DFT results

SevenNet-0 (machine-learned potential) gives Li₂NbSbO₆ in R3, rhombohedral a unit cell volume (hexagonal axes) of 354.4 Å³, a number of atoms in the cell of 30 and a volume per atom of 11.81 Å³.

BLYP gives CaF₂ in Fm3̄m, cubic a cell volume of 173.1 Å³ and a number of atoms in the cell of 12.